Computed values

Crystal, Space group, Case, Theory, Remark, Work function [eV], measured
LaZrAs, P4/nmm, "(100) surface, 10.4 Å film", DFT-PBEsol, -, 3.22, -
Al₈Fe₄Sc (100) surface, No. 139, terminated by Al over Al and 4 Fe, DFT-r2SCAN, -, 4.38, -
TaPt2, Pnma, (101) surface, DFT-r2SCAN, -, 4.73, -
MnMo₅Ta₆ (011) surface, No. 71, terminated by Mn over Ta, DFT-r2SCAN, -, 3.88, -
Pb₃In₃Au₄ (112̄0) surface, No. 156, -, DFT-r2SCAN, -, 4.14, -
NbO-type tungsten mononitride (310) surface, -, -, DFT-r2SCAN, -, 4.18, WN (phase not stated): work function = 5 eV (capacitor top electrode material)
BiSc₂SbTe₆, -, "point defect Br_Te (site 1 of 6) in a sheet, site fraction 1/12", LAK, doubtful, 4.43, -
ZnCuSrBa (0001) surface, No. 160, terminated by Sr over CuZn, r2SCAN+rVV10, -, 2.76, -